First-principles data

r²SCAN+rVV10 predicts that Lu2PSe in P6_3/mmc has a total magnetic moment per formula unit of 0.00 μB.

GGA-PBEsol predicts that MnZrO3 in R3c (remark: not the ground state) has a total magnetic moment per formula unit of 5.0 μB.

r²SCAN predicts that LaPd2GeSb in P4/nmm has a total magnetic moment per formula unit of 0.00 μB.

r²SCAN predicts that Ti4VN4 in I4/m has a total magnetic moment per formula unit of 1.37 μB.

r²SCAN predicts that Pa2CO2 in P-3m1 has a total magnetic moment per formula unit of 0.00 μB.

r²SCAN gives Ge24N31H in R3m a total magnetic moment per formula unit of 0.00 μB.

r²SCAN predicts that the Ca-Pt compound CaPt in Pm-3m has a total magnetic moment per formula unit of 0.00 μB.

r²SCAN predicts that ZrTiVN3 (zirconium titanium vanadium nitride) in P312 (remark: another spin order may be lower) has a total magnetic moment per formula unit of 1.90 μB.

HSE06 predicts that beta-pentalithium aluminate has a total magnetic moment per formula unit of 0.00 μB.

GGA-PBE gives FeSbSe4 in P-6m2 (remark: another spin order may be lower) a total magnetic moment per formula unit of 1.88 μB.

r²SCAN+rVV10 predicts that Pt2CoAl4 in P4/mmm (remark: another spin order may be lower) has a total magnetic moment per formula unit of 1.50 μB.

r²SCAN gives BaZn4O5 (barium zinc oxide) in I-4 a total magnetic moment per formula unit of 0.00 μB.

r²SCAN+rVV10 gives Tl2SiTe3 in P-1 a total magnetic moment per formula unit of 0.00 μB.

HSEsol predicts that CsTbTeCl2 in Pnma (remark: 4f moments left out) has a total magnetic moment per formula unit of 0.00 μB.

r²SCAN predicts that the Fe-Pt-Ga compound FePtGa in P6_3/mmc has a total magnetic moment per formula unit of 3.1 μB.

r²SCAN gives the Ti-Ag-Zn compound TiAgZn6 in Amm2 a total magnetic moment per formula unit of 0.00 μB.

PBEsol+SOC predicts that CoPt7Si2 in I4/mmm (remark: another spin order may be lower) has a total magnetic moment per formula unit of 2.7 μB.

HSE06 predicts that ZrVF6 in Fm-3m has a total magnetic moment per formula unit of 0.00 μB.

r²SCAN+U gives La3MoO7 (lanthanum molybdenum oxide) in Cmcm a total magnetic moment per formula unit of 0.00 μB.

r²SCAN predicts that Lu2Ti2O5Se2 in Cmmm has a total magnetic moment per formula unit of 0.00 μB.

r²SCAN gives CaSc4O6 (calcium scandium oxide) in Cmcm a total magnetic moment per formula unit of 0.00 μB.

GGA-PBEsol gives the Ti-Mo-Co compound Ti3Mo2Co in P4/mmm a total magnetic moment per formula unit of 0.22 μB.

r²SCAN gives CaGdAgF6 (calcium gadolinium silver fluoride) in P-6 a total magnetic moment per formula unit of 0.00 μB.

r²SCAN+rVV10 gives copper germanate in C2/m a total magnetic moment per formula unit of 0.00 μB.

HSEsol predicts that BaCu2ZrSe4 in Pma2 has a total magnetic moment per formula unit of 0.00 μB.

r²SCAN gives Sr2BN2Cl in Pnma a total magnetic moment per formula unit of 0.00 μB.

GGA-PBEsol gives the Fe-Pt-Pd-Ni compound FePtPdNi in Pmmm a total magnetic moment per formula unit of 4.61 μB.

r²SCAN+D4 gives β-silver tetraiodomercurate a total magnetic moment per formula unit of 0.00 μB.

r²SCAN+rVV10 predicts that Bi3B4Br5 in R3 has a total magnetic moment per formula unit of 0.00 μB.

r²SCAN predicts that NaSr3Si4 (sodium strontium silicide) in Pmm2 has a total magnetic moment per formula unit of 0.00 μB.

r²SCAN+U predicts that ZnFeO2 (zinc iron oxide) in Pmc2_1 has a total magnetic moment per formula unit of 0.00 μB.

GGA-PBEsol predicts that the Cr-Pt-Ni compound Cr5PtNi4 in P4/mmm (remark: another spin order may be lower) has a total magnetic moment per formula unit of 1.79 μB.